r²SCAN predicts that CaLaCo<sub>4</sub>As<sub>4</sub> in P4/mmm, no. 123 has an energy above hull of 33 meV/atom, a cohesive energy of 4.32 eV/atom, a states at Fermi level of 0.49 per eV per atom, an unenhanced Sommerfeld coefficient of 11.6 mJ/(mol K²) and a density of 7.07 g/cm³.

r²SCAN gives BaAu<sub>6</sub>Ga in R-3m, no. 166 an energy above hull of 48 meV/atom, a cohesive energy of 3.57 eV/atom, a states at Fermi level of 0.23 per eV per atom, an unenhanced Sommerfeld coefficient of 4.32 mJ/(mol K²), a density of 12.75 g/cm³ and a formation energy with spin-orbit coupling of -0.385 eV/atom.

r²SCAN predicts that ZrIrPdIn in F-43m, no. 216 has an energy above hull of 51 meV/atom, a cohesive energy of 5.55 eV/atom, a states at Fermi level of 0.56 per eV per atom, an unenhanced Sommerfeld coefficient of 5.32 mJ/(mol K²), a density of 11.96 g/cm³ and a formation energy with spin-orbit coupling of -0.715 eV/atom.

r²SCAN gives CaCo<sub>2</sub>Zn<sub>9</sub> in I4<sub>1</sub>/amd, no. 141 an energy above hull of 53 meV/atom, a cohesive energy of 2.19 eV/atom, a states at Fermi level of 0.42 per eV per atom, an unenhanced Sommerfeld coefficient of 11.8 mJ/(mol K²) and a density of 6.92 g/cm³.

r²SCAN gives ZrTaMn2 in P4/mmm an energy above hull of 153 meV/atom, a cohesive energy of 5.00 eV/atom, a states at Fermi level of 0.56 per eV per atom, an unenhanced Sommerfeld coefficient of 5.24 mJ/(mol K²), a density of 10.53 g/cm³ and a formation energy with spin-orbit coupling of 0.016 eV/atom.

r²SCAN+U gives SrNi<sub>3</sub>Rh<sub>4</sub>O<sub>12</sub> in Im-3, no. 204 an energy above hull of 87 meV/atom, a states at Fermi level of 0.36 per eV per atom, an unenhanced Sommerfeld coefficient of 17.2 mJ/(mol K²) and a density of 6.93 g/cm³.

r²SCAN gives AgSn<sub>2</sub>GeSe<sub>4</sub> in P2/m, no. 10 an energy above hull of 59 meV/atom, a cohesive energy of 3.21 eV/atom, a states at Fermi level of 0.29 per eV per atom, an unenhanced Sommerfeld coefficient of 5.44 mJ/(mol K²), a density of 6.39 g/cm³ and a formation energy with spin-orbit coupling of -0.285 eV/atom.

r²SCAN gives LaPd in Cmcm, no. 63 an energy above hull of 0.0 meV/atom, a cohesive energy of 4.86 eV/atom, a states at Fermi level of 0.71 per eV per atom, an unenhanced Sommerfeld coefficient of 3.34 mJ/(mol K²) and a density of 7.95 g/cm³.

r²SCAN gives MgZn<sub>2</sub>Ga<sub>2</sub> in I4/mmm, no. 139 an energy above hull of 57 meV/atom, a cohesive energy of 2.11 eV/atom, a states at Fermi level of 0.20 per eV per atom, an unenhanced Sommerfeld coefficient of 2.35 mJ/(mol K²) and a density of 5.65 g/cm³.

r²SCAN gives Sc<sub>6</sub>Sn<sub>2</sub>O in P-3m1, no. 164 an energy above hull of 6 meV/atom, a cohesive energy of 4.89 eV/atom, a states at Fermi level of 0.56 per eV per atom, an unenhanced Sommerfeld coefficient of 11.88 mJ/(mol K²), a density of 4.84 g/cm³ and a formation energy with spin-orbit coupling of -1.160 eV/atom.

r²SCAN+rVV10 predicts that Sr<sub>3</sub>AgBi<sub>3</sub> in C2/m, no. 12 has an energy above hull of 70 meV/atom, a cohesive energy of 3.20 eV/atom, a states at Fermi level of 0.11 per eV per atom, an unenhanced Sommerfeld coefficient of 1.82 mJ/(mol K²), a density of 7.12 g/cm³ and a formation energy with spin-orbit coupling of -0.808 eV/atom.

r²SCAN predicts that Ba<sub>2</sub>AgTeO<sub>6</sub> in Fm-3m, no. 225 has an energy above hull of 7 meV/atom, a cohesive energy of 4.50 eV/atom, a states at Fermi level of 0.28 per eV per atom, an unenhanced Sommerfeld coefficient of 6.7 mJ/(mol K²), a density of 6.91 g/cm³ and a formation energy with spin-orbit coupling of -1.866 eV/atom.

r²SCAN gives La<sub>3</sub>MgCo<sub>8</sub> in R3m, no. 160 an energy above hull of 127 meV/atom, a cohesive energy of 4.20 eV/atom, a states at Fermi level of 0.62 per eV per atom, an unenhanced Sommerfeld coefficient of 17.6 mJ/(mol K²) and a density of 7.80 g/cm³.

r²SCAN gives Cu<sub>6</sub>ScO<sub>8</sub> in Fm-3m, no. 225 an energy above hull of 18 meV/atom, a cohesive energy of 4.58 eV/atom, a states at Fermi level of 0.10 per eV per atom, an unenhanced Sommerfeld coefficient of 3.6 mJ/(mol K²) and a density of 4.90 g/cm³.

r²SCAN gives LaYMgIn in F-43m, no. 216 an energy above hull of 13 meV/atom, a cohesive energy of 3.45 eV/atom, a states at Fermi level of 0.71 per eV per atom, an unenhanced Sommerfeld coefficient of 6.68 mJ/(mol K²) and a density of 5.28 g/cm³.

r²SCAN gives ZrIr2Zn in P4/mmm an energy above hull of 0.0 meV/atom, a cohesive energy of 6.09 eV/atom, a states at Fermi level of 0.21 per eV per atom, an unenhanced Sommerfeld coefficient of 2.00 mJ/(mol K²), a density of 14.49 g/cm³ and a formation energy with spin-orbit coupling of -0.716 eV/atom.

r²SCAN predicts that scandium phosphide (ScP) in P6<sub>3</sub>/mmc, no. 194 has an energy above hull of 57 meV/atom, a cohesive energy of 5.34 eV/atom, a states at Fermi level of 0.11 per eV per atom, an unenhanced Sommerfeld coefficient of 0.50 mJ/(mol K²) and a density of 3.29 g/cm³. In the lab, ScP (Fm-3m) shows a cohesive energy of 1062 kJ/mol (heats of formation) and a density of 3.28 g/cm³ (X-ray).

r²SCAN gives FeCuZn in I4mm, no. 107 an energy above hull of 91 meV/atom, a cohesive energy of 3.33 eV/atom, a states at Fermi level of 0.44 per eV per atom, an unenhanced Sommerfeld coefficient of 3.09 mJ/(mol K²) and a density of 8.32 g/cm³.

r²SCAN predicts that La<sub>6</sub>Rh<sub>3</sub>Ag in P2<sub>1</sub>/m, no. 11 has an energy above hull of 17 meV/atom, a cohesive energy of 4.86 eV/atom, a states at Fermi level of 0.59 per eV per atom, an unenhanced Sommerfeld coefficient of 13.9 mJ/(mol K²) and a density of 6.91 g/cm³.

r²SCAN gives MnPd<sub>3</sub>Ag in P2<sub>1</sub>/m, no. 11 an energy above hull of 43 meV/atom, a cohesive energy of 3.94 eV/atom, a states at Fermi level of 0.33 per eV per atom, an unenhanced Sommerfeld coefficient of 3.95 mJ/(mol K²) and a density of 10.4 g/cm³.

r²SCAN predicts that Sc4CP2 in Pbam has an energy above hull of 13 meV/atom, a cohesive energy of 5.58 eV/atom, a states at Fermi level of 0.58 per eV per atom, an unenhanced Sommerfeld coefficient of 9.52 mJ/(mol K²) and a density of 3.36 g/cm³.

r²SCAN predicts that Ba<sub>2</sub>Pt<sub>8</sub>P in Amm2, no. 38 has an energy above hull of 0.0 meV/atom, a cohesive energy of 5.55 eV/atom, a states at Fermi level of 0.38 per eV per atom, an unenhanced Sommerfeld coefficient of 9.9 mJ/(mol K²), a density of 14.5 g/cm³ and a formation energy with spin-orbit coupling of -0.700 eV/atom.

r²SCAN predicts that TiTaNiAu in P4mm has an energy above hull of 54 meV/atom, a cohesive energy of 5.52 eV/atom, a states at Fermi level of 0.48 per eV per atom, an unenhanced Sommerfeld coefficient of 4.48 mJ/(mol K²), a density of 13.04 g/cm³ and a formation energy with spin-orbit coupling of -0.363 eV/atom.

r²SCAN predicts that Sc<sub>4</sub>AsPTe<sub>2</sub> in P2/m, no. 10 has an energy above hull of 38 meV/atom, a cohesive energy of 4.91 eV/atom, a states at Fermi level of 0.46 per eV per atom, an unenhanced Sommerfeld coefficient of 8.72 mJ/(mol K²), a density of 5.01 g/cm³ and a formation energy with spin-orbit coupling of -1.539 eV/atom.

r²SCAN predicts that PdPt<sub>2</sub>In<sub>2</sub> in C2/c, no. 15 has an energy above hull of 96 meV/atom, a cohesive energy of 4.54 eV/atom, a states at Fermi level of 0.33 per eV per atom, an unenhanced Sommerfeld coefficient of 3.90 mJ/(mol K²), a density of 14.05 g/cm³ and a formation energy with spin-orbit coupling of -0.463 eV/atom.

r²SCAN gives YFe3Al9 in C2/m an energy above hull of 0.0 meV/atom, a cohesive energy of 4.22 eV/atom, a states at Fermi level of 0.33 per eV per atom, an unenhanced Sommerfeld coefficient of 10.0 mJ/(mol K²) and a density of 4.24 g/cm³.

r²SCAN gives Y<sub>3</sub>Pt<sub>4</sub>Ga<sub>4</sub> in Immm, no. 71 an energy above hull of 20 meV/atom, a cohesive energy of 5.34 eV/atom, a states at Fermi level of 0.53 per eV per atom, an unenhanced Sommerfeld coefficient of 13.8 mJ/(mol K²), a density of 10.59 g/cm³ and a formation energy with spin-orbit coupling of -1.105 eV/atom.

r²SCAN predicts that Sc<sub>2</sub>MgPt<sub>4</sub>Zn in R-3m, no. 166 has an energy above hull of 40 meV/atom, a cohesive energy of 5.30 eV/atom, a states at Fermi level of 0.45 per eV per atom, an unenhanced Sommerfeld coefficient of 8.56 mJ/(mol K²), a density of 12.26 g/cm³ and a formation energy with spin-orbit coupling of -1.019 eV/atom.

r²SCAN gives Pt<sub>8</sub>Zn<sub>2</sub>Ge in C2/m, no. 12 an energy above hull of 93 meV/atom, a cohesive energy of 5.04 eV/atom, a states at Fermi level of 0.57 per eV per atom, an unenhanced Sommerfeld coefficient of 14.9 mJ/(mol K²), a density of 17.71 g/cm³ and a formation energy with spin-orbit coupling of -0.259 eV/atom.

r²SCAN predicts that Ti3Al in Pmmn has an energy above hull of 13 meV/atom, a cohesive energy of 4.69 eV/atom, a states at Fermi level of 0.77 per eV per atom, an unenhanced Sommerfeld coefficient of 7.24 mJ/(mol K²) and a density of 4.24 g/cm³. In the lab, Ti3Al (P63/mmc) shows a density of 4.2 g/cm³.

r²SCAN+rVV10 predicts that YMg<sub>2</sub>Bi<sub>2</sub> in P-3m1, no. 164 has an energy above hull of 99 meV/atom, a cohesive energy of 3.13 eV/atom, a states at Fermi level of 0.44 per eV per atom, an unenhanced Sommerfeld coefficient of 5.15 mJ/(mol K²), a density of 6.45 g/cm³ and a formation energy with spin-orbit coupling of -0.481 eV/atom.

r²SCAN+rVV10 predicts that CsNiNpSe<sub>3</sub> in P2<sub>1</sub>/m, no. 11 has an energy above hull of 17 meV/atom, a cohesive energy of 4.42 eV/atom, a states at Fermi level of 0.29 per eV per atom, an unenhanced Sommerfeld coefficient of 4.02 mJ/(mol K²), a density of 6.03 g/cm³ and a formation energy with spin-orbit coupling of -1.286 eV/atom.